Computed values

r²SCAN predicts that dilute-limit Yb incorporation in C5MoTi4 (R-3m) has an enthalpy of solution of Yb of -0.41 eV, an enthalpy of solution of Yb at saturation of 0.22 eV and a change in crystal volume on incorporating a single ytterbium impurity of 5.7 Å³.